DFT results

Q: What does r2SCAN give for triclinic RbNbO3?
A: The upper limit of the phonon spectrum is 886 1/cm, the maximum longitudinal phonon frequency at the Gamma point is 880 1/cm, the ⟨ω_ph⟩ is 318 1/cm, the θ_D (from mean phonon frequency) is 611 K, the largest phonon band gap is 36 1/cm and the zero-point energy is 59.2 meV per atom.

Task: estimate the r2SCAN result for monoclinic Dy2O3 (space group C2/m, monoclinic).
Answer: upper limit of the phonon spectrum 633 1/cm, maximum longitudinal phonon frequency at the Gamma point 632 1/cm, ⟨ω_ph⟩ 300 1/cm, θ_D (from mean phonon frequency) 576 K, largest phonon band gap 0 1/cm and zero-point energy 55.9 meV per atom
When Dy2O3 (Mn2O3 type, Ia-3) is measured, the Debye temperature is 377.9 K (polycrystal, 298 K, from elastic constants).

Task: estimate the r2SCAN result for CaGaB3O7 (space group Cmme, orthorhombic).
Answer: upper limit of the phonon spectrum 1370 1/cm, maximum longitudinal phonon frequency at the Gamma point 1369 1/cm, ⟨ω_ph⟩ 579 1/cm, θ_D (from mean phonon frequency) 1110 K, largest phonon band gap 0 1/cm and zero-point energy 107.6 meV per atom

Q: What does r2SCAN give for BiTeO4 (space group C2/c) (remark: has imaginary modes; may be too low, without LO-TO splitting)?
A: The upper limit of the phonon spectrum is 632 1/cm.

Q: What does r2SCAN+U give for FeV2O6 (space group C2/m, monoclinic)?
A: The upper limit of the phonon spectrum is 964 1/cm, the maximum longitudinal phonon frequency at the Gamma point is 963 1/cm, the ⟨ω_ph⟩ is 398 1/cm, the θ_D (from mean phonon frequency) is 764 K, the largest phonon band gap is 0 1/cm and the zero-point energy is 74.1 meV per atom.

Q: What does r2SCAN give for MgZnGeO4 (space group P4122)?
A: The upper limit of the phonon spectrum is 739 1/cm, the maximum longitudinal phonon frequency at the Gamma point is 739 1/cm, the ⟨ω_ph⟩ is 402 1/cm, the θ_D (from mean phonon frequency) is 771 K, the largest phonon band gap is 0 1/cm and the zero-point energy is 74.7 meV per atom.

Task: estimate the r2SCAN result for Ca2ScTaO6 (space group P21/c, monoclinic).
Answer: upper limit of the phonon spectrum 812 1/cm, ⟨ω_ph⟩ 340 1/cm, θ_D (from mean phonon frequency) 652 K, largest phonon band gap 146 1/cm, zero-point energy 63.2 meV per atom and heat capacity per unit mass at constant volume and 298 K 0.487 J/g·K

Task: estimate the r2SCAN result for Tm2Cu(SO4)2(TeO3)2 (space group P-1).
Answer: upper limit of the phonon spectrum 1246 1/cm, maximum longitudinal phonon frequency at the Gamma point 1246 1/cm, ⟨ω_ph⟩ 426 1/cm, θ_D (from mean phonon frequency) 818 K, largest phonon band gap 215 1/cm and zero-point energy 79.3 meV per atom

Task: estimate the r2SCAN+U result for spinel Co3O4.
Answer: upper limit of the phonon spectrum 723 1/cm, ⟨ω_ph⟩ 440 1/cm, θ_D (from mean phonon frequency) 843 K, largest phonon band gap 0 1/cm, zero-point energy 81.7 meV per atom and heat capacity per unit mass at constant volume and 298 K 0.497 J/g·K
As measured, it has a Debye temperature of 525 K (298 K, diffraction, neutron temperature factor).

Q: What does r2SCAN give for HfTa(PO4)3 (space group R3c, rhombohedral)?
A: The upper limit of the phonon spectrum is 1297 1/cm, the ⟨ω_ph⟩ is 501 1/cm, the θ_D (from mean phonon frequency) is 960 K, the largest phonon band gap is 275 1/cm, the zero-point energy is 93.1 meV per atom and the heat capacity per unit mass at constant volume and 298 K is 0.424 J/g·K.

Q: What does r2SCAN give for NaCl-type TbN?
A: The upper limit of the phonon spectrum is 567 1/cm, the maximum longitudinal phonon frequency at the Gamma point is 504 1/cm, the ⟨ω_ph⟩ is 267 1/cm, the θ_D (from mean phonon frequency) is 512 K, the largest phonon band gap is 0 1/cm and the zero-point energy is 49.6 meV per atom.

Task: estimate the r2SCAN+U+rVV10 result for CrF4 (space group C2/c).
Answer: upper limit of the phonon spectrum 825 1/cm, ⟨ω_ph⟩ 345 1/cm, θ_D (from mean phonon frequency) 662 K, largest phonon band gap 58 1/cm, zero-point energy 64.2 meV per atom and heat capacity per unit mass at constant volume and 298 K 0.757 J/g·K

Q: What does r2SCAN give for Ho2Cu2In (space group P4/mbm, tetragonal)?
A: The upper limit of the phonon spectrum is 186 1/cm, the ⟨ω_ph⟩ is 109 1/cm, the θ_D (from mean phonon frequency) is 209 K, the largest phonon band gap is 25 1/cm, the zero-point energy is 20.2 meV per atom and the heat capacity per unit mass at constant volume and 298 K is 0.213 J/g·K.

Q: What does r2SCAN+U give for Ba4Mn3ZrO12 (space group R-3m)?
A: The upper limit of the phonon spectrum is 791 1/cm, the ⟨ω_ph⟩ is 329 1/cm, the θ_D (from mean phonon frequency) is 632 K, the largest phonon band gap is 26 1/cm, the zero-point energy is 61.2 meV per atom and the heat capacity per unit mass at constant volume and 298 K is 0.395 J/g·K.

Q: What does r2SCAN give for ordered Mg0.75Zn0.25O (space group Pm-3m, cubic)?
A: The upper limit of the phonon spectrum is 675 1/cm, the maximum longitudinal phonon frequency at the Gamma point is 675 1/cm, the ⟨ω_ph⟩ is 366 1/cm, the θ_D (from mean phonon frequency) is 702 K, the largest phonon band gap is 0 1/cm and the zero-point energy is 68.1 meV per atom.

Q: What does r2SCAN give for ZnRuSbO6 (space group P42nm)?
A: The upper limit of the phonon spectrum is 785 1/cm, the ⟨ω_ph⟩ is 378 1/cm, the θ_D (from mean phonon frequency) is 726 K, the largest phonon band gap is 13 1/cm, the zero-point energy is 70.3 meV per atom and the heat capacity per unit mass at constant volume and 298 K is 0.436 J/g·K.